{"formula": "K₂Ca₂IBr₅", "sg": "P1", "xc": "r²SCAN+rVV10", "unit-cell volume [Å³]": 365.4, "number of atoms in the cell": 10}
{"formula": "In₃YSb₂Se₆", "sg": "Cm", "xc": "MACE-MPA-0 (machine-learned potential)", "unit-cell volume [Å³]": 712.1, "number of formula units Z": 2, "volume per atom [Å³]": 29.67}
{"formula": "Ti3P", "sg": "P42/n", "xc": "r2SCAN", "unit-cell volume [Å³]": 491.5, "number of formula units Z": 8, "volume per atom [Å³]": 15.36}
{"formula": "Ca₂MgN₂", "sg": "Cmc2₁", "xc": "r²SCAN+rVV10", "unit-cell volume [Å³]": 292.4, "number of atoms in the cell": 20}